{"formula": "Ce2Ru2In3", "sg": "Pnma", "xc": "r2SCAN", "total spin moment [μB per formula unit]": 0.00}
{"formula": "GaMg2Ni3", "sg": "P6_3/mmc", "xc": "r2SCAN", "magnetic moment per formula unit [μB]": 0.00}
{"formula": "IrO4Rb4", "sg": "C2/m", "xc": "r2SCAN", "remark": "doubtful: two programs disagree under PBEsol; other calculations of this phase find no net moment", "net magnetic moment [μB/formula unit]": 3.00}
{"formula": "Cl6CrCu2", "sg": "R3", "xc": "r2SCAN+rVV10", "remark": "another spin order may be lower", "net magnetic moment [μB per formula unit]": 4.00}